Calculated properties

Q: What does r2SCAN+rVV10 give for Cl3I4Nb3S (space group P3m1)?
A: The NN Nb–S separation is 2.40 Å, the NN Nb–Cl separation is 2.43 Å and the NN Nb–I separation is 2.89 Å.

Q: What does DFT-r2SCAN give for Mn5W (space group F-43m)?
A: The shortest Mn–Mn distance is 2.35 Å and the NN W–Mn separation is 2.80 Å.

Task: estimate the DFT-r2SCAN result for Al3CaFe (space group Pm-3m).
Answer: NN Fe–Al separation 2.27 Å and NN Ca–Al separation 3.22 Å

Q: What does DFT-r2SCAN give for InNi5Sr (space group R-3m)?
A: The shortest Ni–Ni distance is 2.40 Å, the NN Ni–In separation is 2.69 Å and the NN Sr–Ni separation is 2.84 Å.

Q: What does DFT-r2SCAN give for MnPd2Sn (space group P4/mmm)?
A: The NN Pd–Mn separation is 2.78 Å and the NN Pd–Sn separation is 2.78 Å.

Task: estimate the DFT-r2SCAN result for CoMnRuZn (space group F-43m).
Answer: NN Co–Zn separation 2.54 Å and NN Mn–Ru separation 2.54 Å

Q: What does DFT-r2SCAN give for Al3Ba5Ga2Sn (space group P-6m2)?
A: The NN Ga–Al separation is 2.68 Å, the NN Ba–Ga separation is 3.46 Å and the NN Ba–Sn separation is 3.46 Å.

Q: What does DFT-r2SCAN give for EuF6Rh (space group Fm-3m)?
A: The NN Rh–F separation is 1.96 Å and the NN Eu–F separation is 2.24 Å.